Within r²SCAN, K2Mo2O7 (potassium dimolybdate) in P-1 is found to have an electron mass (at 22° from the normal to the ac plane) of 3.9 m_e and an electron mass (at 19° from [1−1−1]) of 5.8 m_e.
Within r²SCAN, LaSe2O6 in P2_1/c is found to have an electron mass (along b) of 8.5 m_e and an electron mass (along c) of 15 m_e.
La7Y5Nb4O28 in Pm was studied in r²SCAN, where its electron mass (along b) equals 0.99 m_e, its electron mass (at 4° from the normal to the bc plane) equals 1.9 m_e and its electron mass (at 4° from c) equals 8.1 m_e.
Within r²SCAN, YGdSe2F2 in P4mm is found to have an electron mass (in the ab plane) of 0.34 m_e and an electron mass (along c) of 1.2 m_e.